Simulation summary

With r2SCAN+rVV10, we obtain for RbLuSe2 (R-3m, rhombohedral) a unit cell volume (hexagonal axes, 12 atoms) of 346.4 Å³.
Calculations on titanium dioxide (P6222, hexagonal) with rev-vdW-DF2 yield a unit cell volume (Z = 3) of 178.3 Å³ and a volume per atom of 19.82 Å³.
Calculations on YPd (Cmcm, orthorhombic) with vdW-DF yield a conventional cell volume (8 atoms) of 186.6 Å³ and a volume per atom of 23.33 Å³.
With PET-MAD-S 1.6+D3(BJ) (machine-learned potential), we obtain for Y2ScInN4 (R3m) a unit cell volume (hexagonal axes) of 315.3 Å³ and a number of atoms in the cell of 24.